1. tetragonal gamma-lithium aluminate: hybrid DFT (HSE06) theoretical lowest direct bandgap 6.54 eV, ρ_calc 2.63 g/cc, decomposition energy ΔE_d (compound minus competing phases) -81 meV atom⁻¹ [observed: density = 2.55 g/cm³ (γ)]
2. ZrSiTe (P4/nmm): DFT (PBE) net magnetization 0.0 μB/atom